Simulation summary

RbAs4O6Br (F-43m) by r²SCAN+rVV10 → magnetic moment per formula unit 0.00 μB
BiInS2 (R-3m) by r²SCAN+rVV10 → magnetic moment per formula unit 0.00 μB
RhGa3 (Cmcm) by r²SCAN+D4 → magnetic moment per formula unit 0.00 μB
Ba2MnSbO6 (I4/mmm) by r²SCAN+U → magnetic moment per formula unit 4.0 μB